DFT results

With r2SCAN+rVV10, we obtain for Na4HgAs2 (space group I212121) a magnetic moment per formula unit of 0.00 μB.